With r2SCAN meta-GGA, we obtain for Ba3B6O11(OH)2 (space group Pc) (at 300 K) a median speed (heat carriers along the best direction) of 2.8 km/s and a median lifetime (heat carriers along the best direction) of 1.4 ps.